DFT results

Q: What does r2SCAN+SOC give for AgAuTe (space group C2/m) (remark: The undoped crystal's own electrons and holes change the coefficient by 10 μV/K or more up to 10²¹ per cm³ at 300 K, up to 10²¹ at 600 K and up to 10²¹ at 900 K, and the second set's often at heavier doping and lower temperature too. Those values hang on the overlap, and on giving electrons and holes the same relaxation time. r2SCAN can close a real gap. HSE06 gives these bands no gap)?
A: The 300 K thermoelectric power (TEP) without doping is 8 μV/K, the 600 K thermoelectric power (TEP) without doping is 15 μV/K and the 900 K thermoelectric power (TEP) without doping is 19 μV/K.